SnTe [Pnma] | r²SCAN | unit cell volume: 269.4 Å³ | number of atoms in the cell: 8
Ni$_3$Sn [I4/mmm] | HSE | unit cell volume: 100.2 Å³ | number of atoms in the cell: 8 | volume per atom: 12.52 Å³
Li2GeO3 [Cmc21] | MACE-MPA-0 (machine-learned potential) | unit cell volume: 267.1 Å³ | number of atoms in the cell: 24
rutile WO$_2$ | GGA-PBEsol (remark: doubtful) | unit cell volume (6 atoms): 65.69 Å³ | volume per atom: 10.95 Å³
ScInO$_3$ [Pna2$_1$] | SCAN | unit cell volume: 236.6 Å³ | number of atoms in the cell: 20 | volume per atom: 11.83 Å³
LaOSe [P21/c] | HSE | unit cell volume: 261.7 Å³ | number of formula units Z: 4
CaRhGe$_3$ [Pm$\bar{3}$n] | GGA-PBEsol | unit cell volume: 718.0 Å³ | number of atoms in the cell: 40
Zn$_3$S$_2$Se [R3] | PET-MAD-S 1.6+D3(BJ) (machine-learned potential) | unit cell volume (hexagonal axes): 730.5 Å³ | number of atoms in the cell: 36
Cs2ThSnS4 [P2/m] | OFR2 | unit cell volume: 245.2 Å³ | number of atoms in the cell: 8 | volume per atom: 30.65 Å³
GeAs$_2$Te$_4$ [R$\bar{3}$m] | optB86b-vdW | unit cell volume (hexagonal axes): 582.8 Å³ | number of formula units Z: 3 | volume per atom: 27.75 Å³
Na2Ba2UO2S4 [P-1] | r²SCAN | unit cell volume: 257.5 Å³ | number of formula units Z: 1 | volume per atom: 23.41 Å³
MoSi3C4 [Fmm2] | GGA-PBEsol | unit cell volume (32 atoms): 356.7 Å³ | volume per atom: 11.15 Å³
Li2PSe3 [P-31m] | GGA-PBE | unit cell volume (12 atoms): 249.8 Å³ | volume per atom: 20.82 Å³
Ag2SiSe3 [P21/c] | HSE | unit cell volume (Z = 4): 597.5 Å³ | volume per atom: 24.89 Å³
Rb$_2$K$_2$AgAuSb$_2$ [Pm] | GGA-PBEsol | unit cell volume (Z = 2): 556.4 Å³
alpha-cristobalite SiO$_2$ | r²SCAN | unit cell volume (12 atoms): 172.7 Å³
FeCrTe5 [P21/c] | r2SCAN+rVV10 | unit cell volume: 1472 Å³ | number of atoms in the cell: 56
CuCoIn2Se5 [Pm] | r2SCAN+rVV10 | unit cell volume: 433.1 Å³ | number of atoms in the cell: 18 | volume per atom: 24.06 Å³
CdGeCS [Pmm2] | GGA-PBE | unit cell volume: 74.09 Å³ | number of formula units Z: 1
Li$_4$ZrPt$_3$Au$_2$ [P4/mmm] | r²SCAN | unit cell volume: 151.8 Å³ | number of formula units Z: 1
NbAl5 [R32] | HSE | unit cell volume (hexagonal axes, 18 atoms): 291.0 Å³ | volume per atom: 16.17 Å³
Rb$_2$Ge$_2$SbBi [Cm] | PET-OMat-S+D3(BJ) (machine-learned potential) | unit cell volume (12 atoms): 415.5 Å³
ZrWO$_5$ [I4mm] | PET-OMat-S (machine-learned potential) | unit cell volume: 282.1 Å³ | number of atoms in the cell: 14
KFeSi$_2$O$_6$ [Fdd2] | r2SCAN+U | unit cell volume (80 atoms): 1270 Å³ | volume per atom: 15.87 Å³